{"compound": "triclinic Al16BiAg15Te8S24", "space_group": "P1, triclinic", "method": "r2SCAN with spin-orbit coupling", "r²SCAN spin-splitting energy ΔE at the VBM [meV]": 7, "VBM k-linear spin-splitting strength (r2SCAN+SOC) [eV Å]": 0.08, "proportion of Rashba-type spin texture at the VB edge calculated with r²SCAN [%]": 13, "single-axis spin fraction at the valence band edge in r²SCAN [%]": 73, "r²SCAN-calculated overall uniaxial share of spin polarisation at the valence band edge [%]": 73}